First-principles data

tetragonal CoSrSi (P4/nmm, tetragonal); PBEsol+DMFT; electronic heat capacity coefficient γ 4.248 mJ/(mol K²)
tetragonal CoLaGe (P4/nmm, tetragonal); PBEsol+DMFT; electronic heat capacity coefficient γ 11.484 mJ/(mol K²)